Computed values

crystal & symmetry & theory & ω$_p$ [eV] & √⟨v_F²⟩ [×10⁵ m/s] & product of resistivity and mean free path [×10⁻¹⁶ Ω m²] & smallest principal plasma frequency [eV] & ω$_p$,max [eV] & electrical resistivity times electron mean free path (ρ·λ) for transport along the best axis [×10⁻¹⁶ Ω m²] \\
\hline
Nb2VSi2 & P4/mbm & r²SCAN & 2.83 & 3.42 & 22.4 & 2.76 & 2.96 & 21.1 \\
tetragonal CaCuSi$_3$ & I4mm & r²SCAN & 5.70 & 11.1 & 18.0 & 2.60 & 6.74 & 13.4 \\
tetragonal Ni$_2$RhPdSi$_2$ & P4mm & r²SCAN & 3.84 & 4.72 & 16.5 & 3.50 & 4.00 & 15.9 \\
orthorhombic SrAg$_2$AlSi & Imm2 & r²SCAN & 4.73 & 6.89 & 16.7 & 3.91 & 5.59 & 14.2 \\